Computed values

YLiS2 (space group I4_1/amd, No. 141)
functional: r2SCAN
cell volume (Z = 4): 329.5 Å³
volume per atom: 20.59 Å³

SnInCu (space group F-43m, No. 216)
functional: WC
cell volume: 257.9 Å³
number of formula units Z: 4
volume per atom: 21.49 Å³